Simulation summary

orthorhombic NbCuZnGa (Pmmm) by r2SCAN meta-GGA -> 400–700 nm absorption cross section per volume of a sphere in water in the small-particle limit 12 μm²/μm³, 700–1350 nm absorption cross section per volume of a sphere in water in the small-particle limit 8.0 μm²/μm³